Task: estimate the LDA result for BaSr2Tl3S3Cl3 in Cm.
Answer: cell volume V (Z = 2) 700.6 Å³

Task: estimate the PET-OMAD-S (machine-learned potential) result for BaBeSbH in P3m1, #156.
Answer: cell volume V (Z = 1) 81.97 Å³